DFT results

compound & symmetry & method & r2SCAN phonon thermal conductivity κph in the direction of best heat conduction at 300 K [W m-1 K-1] \\
\hline
BaPbHf₂(BO₃)₄ & R-3c, rhombohedral & r²SCAN & 1.91 \\
Sr₇Sn(BO₃)₆ & R-3, rhombohedral & r²SCAN & 1.29 \\